First-principles data

DFT-r2SCAN gives orthorhombic Zr₃GeN (space group Cmcm) an optical absorption per unit volume of a small spherical particle in water between 400 and 700 nm of 16 μm²/μm³ and an optical absorption per unit volume of a small spherical particle in water between 700 and 1350 nm of 5.7 μm²/μm³.

DFT-HSE06 predicts that La4Zn4SiGe3 (space group C2) has a computed Eg of 0.00 eV.

DFT-r2SCAN predicts that hexagonal Sr₂CuZn₂P₃ (strontium copper zinc phosphide) (space group P6₃/mmc) has an enthalpy of formation of -0.88 eV atom⁻¹.

DFT-HSE06 gives rhombohedral NaSr₃NbO₆ (sodium strontium niobium oxide) (space group R3̄c) a computed Eg (direct) of 4.95 eV and a computed energy gap including spin-orbit interaction of 4.92 eV.

DFT-r2SCAN gives rhombohedral HoCo₁₂B₆ (holmium cobalt boride) (space group R3̄m) (remark: metallic, and in good metals electrons carry most of the heat) a ratio of bulk to shear moduli (K/G) of 1.87, a compressional wave velocity of 6.66 km/s, a S-wave velocity VS of 3.72 km/s, a vm of 4.14 km/s, a Debye temperature (ΘD) of 578 K and a minimal lattice thermal conductivity (k_min) of 1.7 W/mK.

DFT-r2SCAN predicts that tetragonal intermetallic CaPdPtIn₂ (space group P4/nmm) has an interband part of Im ε(ω) at a photon energy of 0.5 eV of 76, an interband part of Im ε(ω) at a photon energy of 0.75 eV of 63, an interband part of Im ε(ω) at a photon energy of 1 eV of 43, an interband part of Im ε(ω) at a photon energy of 1.25 eV of 31, an interband part of Im ε(ω) at a photon energy of 1.5 eV of 22 and an interband part of Im ε(ω) at a photon energy of 2 eV of 11.

DFT-r2SCAN gives orthorhombic GdNiGeSi (space group Cmcm) an unscreened plasma frequency of 4.17 eV, a vF,rms of 5.90 ×10⁵ m/s, an interconnect figure of merit ρλ of 17.7 ×10⁻¹⁶ Ω m², a plasma frequency along the direction where it is lowest of 2.56 eV, a max. plasma freq. of 4.85 eV and a product of resistivity and electron mean free path along the most favourable axis of 13.2 ×10⁻¹⁶ Ω m².

DFT-r2SCAN predicts that trigonal Ba₃Y₂WO₉ (barium yttrium tungsten oxide) (space group P3̄m1) has a per-atom electron population of the occupied Ba(5p) states of 5.9, a band center ε_5p − E_VBM of occupied Ba states of -11.16 eV, a per-atom electron population of the occupied Y(4d) states of 1.3, a band center ε_4d − E_VBM of occupied Y states of -2.18 eV, a per-atom electron population of the occupied W(5d) states of 3.1 and a band center ε_5d − E_VBM of occupied W states of -4.38 eV.

r2SCAN+rVV10 predicts that hexagonal Sr₃SbN (space group P6₃/mmc) has a ratio of bulk to shear moduli (K/G) of 2.14, a compressional wave velocity of 3.55 km/s, a S-wave velocity VS of 1.91 km/s, a vm of 2.13 km/s, a Debye temperature (ΘD) of 208 K and a minimal lattice thermal conductivity (k_min) of 0.44 W/mK.

DFT-r2SCAN gives orthorhombic Ba₅TiN₄F₂ (space group Amm2) an enthalpy of formation of -1.76 eV atom⁻¹.

r2SCAN+rVV10 predicts that monoclinic C₄H₄KN₃O₅ (space group P2₁/c) has an enthalpy of formation of -0.80 eV atom⁻¹.

BEEF-vdW gives a (001)-oriented orthorhombic intermetallic Pd₄Au₃ surface (space group Immm) (9.9 Å slab) a work function Φ of 5.03 eV.

DFT-r2SCAN gives a-Al₂O₃ covered by largely disordered Au₃Zr (remark: a learned potential made the glass) a work function Φ of the detached electrode of 3.858 eV and a work of adhesion Wad for rigid separation of 2.512 J m⁻².

DFT-r2SCAN predicts that tetragonal KNaAmNbO₅ (space group P4/nmm) has an enthalpy of formation of -2.78 eV atom⁻¹.

DFT-r2SCAN predicts that tetragonal CuAlGeS₄ (space group I4̄) has a copper electric field gradient (Vzz) of 2.11 ×10²¹ V/m², a (Vxx − Vyy)/Vzz at the Cu site of 0.00, an absolute value of eQV_zz/h at the copper nucleus of 11.2 MHz, a Cu NQR frequency ν_NQR (highest line) of 5.61 MHz, an aluminum electric field gradient (Vzz) of -0.082 ×10²¹ V/m² and a (Vxx − Vyy)/Vzz at the Al site of 0.00.

DFT-r2SCAN predicts that a neutral Ge-site vacancy in tetragonal Y₂Ge₂Bi (space group P4/mbm) (supercell of 30 atoms) has a max. displacement of host atoms of 0.333 Å.

r2SCAN+rVV10 predicts that triclinic ThSe₂Br₂ (space group P1̄) has a bulk elastic modulus of 18 GPa.

r2SCAN+rVV10 predicts that rhombohedral Zn₂GeO₄ has a ρ_calc of 4.80 g/cm³, an energy above the lowest-energy combination of other phases of 47 meV per atom and an atomization energy per atom of 4.43 eV atom⁻¹. Experimentally, it has a density of 4.82 g/cm³ (hexagonal).

DFT-r2SCAN predicts that monoclinic intermetallic Nb₅V₂Mo₄ (space group C2/m) has a modulus of rigidity of 49.4 GPa, a tensile modulus of 137 GPa, a transverse contraction ratio of 0.39, a ρ_calc of 8.85 g/cm³, a bulk modulus of elasticity of 206 GPa and a universal anisotropy index A^U of 2.9.

DFT-PBEsol predicts that orthorhombic intermetallic Y₂ZnAl (space group Amm2) has an average volume per atom of 23.2 Å3/atom.

DFT-r2SCAN predicts that tetragonal LaMgZnGe₂ (lanthanum magnesium zinc germanide) (space group I4̄m2) has a C11 of 137 GPa, a C12 of 39.2 GPa, a C13 of 45.9 GPa, a C33 of 105 GPa, a C44 of 28.9 GPa and a C66 of 46.7 GPa.

r2SCAN + SOC gives rhombohedral CaRh₂TeO₆ (space group R3) a hole-band spin splitting of 56 meV and a conduction band spin-splitting energy of 44 meV.

DFT-HSE06 predicts that monoclinic K₂Ag₂NpS₄ (potassium silver neptunium sulfide) (space group C2/m) has a computed Eg of 1.84 eV.

DFT-r2SCAN gives the complex formed by substitutional Sn and interstitial Si in diamond cubic Si an E_bind (Sn_Si⁰ + Siᵢ²⁺ → (Sn_Si-Siᵢ)²⁺, positive if bound) of 0.10 eV, an E_bind (Sn_Si⁰ + Siᵢ⁰ → (Sn_Si-Siᵢ)⁰, positive if bound) of -0.07 eV and an E_bind (Sn_Si⁰ + Siᵢ⁻ → (Sn_Si-Siᵢ)⁻, positive if bound) of -0.05 eV.

DFT-r2SCAN gives rhombohedral RbYO₂ (rubidium yttrium oxide) (space group R3̄m) (absolute temperature 300 K) a size of cubic forces relative to harmonic forces in per cent for classical thermal motion of 18, a four-phonon percentage of the total scattering rate of heat-carrying phonons of 13 and a coherences' conductivity κC as a percentage of total lattice thermal conductivity of 2.

DFT-r2SCAN gives monoclinic intermetallic Sr₈CuIn₂ (space group C2/m) a bulk elastic modulus of 19 GPa.

DFT-r2SCAN gives Ba2AsF7 (space group C2/c) a modulus of rigidity of 16.1 GPa, a tensile modulus of 37.7 GPa, a transverse contraction ratio of 0.17, a ρ_calc of 4.76 g/cm³, a bulk modulus of elasticity of 17.8 GPa and a universal anisotropy index A^U of 0.95.

r2SCAN+rVV10 predicts that triclinic K₂MnP₂S₇ (space group P1̄) has an average volume per atom of 24.3 Å3/atom.

DFT-r2SCAN predicts that orthorhombic intermetallic MoPdPt (space group Pnma) has a λ at the reflectance dip of 710 nm and a minimum reflectance of the dip of 60 %.

r2SCAN+U gives FeCrO3 (space group R-3) (at 300 K) a phonon frequency at which cumulative κ_lat reaches 50% of the total of 91 cm-1 and a phonon frequency at which cumulative κ_lat reaches 90% of the total of 229 cm-1.

DFT-r2SCAN predicts that rhombohedral Sm₆WO₁₂ (samarium tungsten oxide) (space group R3̄) has a conduction-band density-of-states effective mass of 13 m_0, an effective density of states at the conduction band edge at 300 K of 1.2e+21 cm^-3, an energy separation to the next conduction band of 0.05 eV, a hole effective mass of 3.5 m_0, a density of states effective mass of holes of 11 m_0 and an effective density of states for holes at T = 300 K of 9e+20 cm^-3.

DFT-r2SCAN gives trigonal intermetallic Hf₂Ni₃CuGa₂ (space group P3m1) a bulk elastic modulus of 166 GPa.